DFT results

A N dopant on a Se site (N_Se) in GaSe2 (space group P1) (site 1a at 0.5 0.89 0.24, in the growth that favours it most) was studied in r2SCAN+rVV10 with HSE06 band edges (remark: further charges may be stable), where its formation energy E_f of the defect with charge -1 for a Fermi level at the top of the valence band equals 3.36 eV.
Within r2SCAN with HSE06 band edges, a F dopant on a S site (F_S) in RhSbS3 (space group Pnma) (site 4c at 0.17 0.25 0.49, in the growth that favours it most) is found to have a formation energy E_f of the defect with charge +1 for a Fermi level at the top of the valence band of 0.62 eV, a formation energy E_f of the defect with charge 0 for a Fermi level at the top of the valence band of 1.77 eV, a formation energy E_f of the defect with charge -1 for a Fermi level at the top of the valence band of 2.35 eV and a formation energy E_f of the defect with charge -2 for a Fermi level at the top of the valence band of 3.33 eV.
Within r2SCAN with HSE06 band edges, Al vacancy in Cu2Al2SeS3 (space group C2) (in the growth that favours it most) (remark: further charges may be stable) is found to have a formation energy E_f of the defect with charge +1 for a Fermi level at the top of the valence band of 3.44 eV, a formation energy E_f of the defect with charge -2 for a Fermi level at the top of the valence band of 4.18 eV and a formation energy E_f of the defect with charge -3 for a Fermi level at the top of the valence band of 6.19 eV.
Within r2SCAN with HSE06 band edges, an Al self-interstitial (Al_i) in Al2Si2O7 (space group C2/c) (in the growth that favours it most) (remark: further charges may be stable) is found to have a formation energy E_f of the defect with charge +3 for a Fermi level at the top of the valence band of -8.13 eV and a formation energy E_f of the defect with charge +1 for a Fermi level at the top of the valence band of 2.24 eV.
Within r2SCAN+rVV10 with HSE06 band edges, F on Se's site in Al4SnSe7 (space group Pc) (site 2a at 0.37 0.42 0.69, in the growth that favours it most) (remark: further charges may be stable) is found to have a formation energy E_f of the defect with charge +1 for a Fermi level at the top of the valence band of -0.21 eV and a formation energy E_f of the defect with charge -1 for a Fermi level at the top of the valence band of 4.34 eV.
A Tb dopant on a Ba site (Tb_Ba) in fresnoite (Ba2TiSi2O8) (in the growth that favours it most) was studied in r2SCAN with HSE06 band edges (remark: further charges may be stable), where its formation energy E_f of the defect with charge +1 for a Fermi level at the top of the valence band equals -3.26 eV.
Within r2SCAN with HSE06 band edges, C on O's site in BaTe4O9 (space group C2/c) (site 8f at 0.01 0.5 0.06, in the growth that favours it most) (remark: further charges may be stable) is found to have a formation energy E_f of the defect with charge +1 for a Fermi level at the top of the valence band of 3.72 eV, a formation energy E_f of the defect with charge 0 for a Fermi level at the top of the valence band of 5.42 eV and a formation energy E_f of the defect with charge -2 for a Fermi level at the top of the valence band of 10.25 eV.
B vacancy in SrB2S4 (space group P21/c) (site 4e at 0.47 0.58 0.57, in the growth that favours it most) was studied in r2SCAN with HSE06 band edges (remark: further charges may be stable), where its formation energy E_f of the defect with charge +1 for a Fermi level at the top of the valence band equals 0.11 eV, its formation energy E_f of the defect with charge -1 for a Fermi level at the top of the valence band equals 2.48 eV, its formation energy E_f of the defect with charge -2 for a Fermi level at the top of the valence band equals 4.55 eV and its formation energy E_f of the defect with charge -3 for a Fermi level at the top of the valence band equals 6.92 eV.